Computed values

## monoclinic PuTh2Na3N6 in C2/m
r²SCAN results
net moment: 0.1 μB/atom

## orthorhombic RhMo3Ti4 in Pmmm
r²SCAN results
absorption of a small sphere in water (400 to 700 nm): 12 μm²/μm³
absorption of a small sphere in water (700 to 1350 nm): 4.2 μm²/μm³

## tetragonal CdF2 in P4_2/mnm
r²SCAN results
density: 5.46 g/cm³
energy above competing phases: 47 meV/atom
cohesive energy: 3.39 eV/atom
measured: CdF2 (Fm-3m): density 6.33 g/cm³ (298 K), cohesive energy 229.8 kcal/mol

## Li2CrVS4 in C2/m
r²SCAN results
energy above hull: 3 meV/atom
cohesive energy: 4.22 eV/atom
density: 3.22 g/cm³

## PtTe5 in P2/m
r2SCAN+rVV10, harmonic results
root-mean-square displacement of Te along one axis at 298 K by r2SCAN with dispersion forces: 0.1108 Å

## MnAgAuAl in F-43m
r²SCAN results
absorption of a small sphere in water (400 to 700 nm): 22 μm²/μm³
absorption of a small sphere in water (700 to 1350 nm): 4.7 μm²/μm³

## orthorhombic WTiCN in Pmn2_1
PET-OMAD-S (machine-learned potential) results
remark: without LO-TO splitting
top optical phonon: 731 cm-1

## P4/nmm WO3(001) on I41/a SrWO4(001)
r2SCAN+rVV10 results
work of separation: 0.834 J/m²
shortest distance across: 2.08 Å
interface dipole: 0.479 eV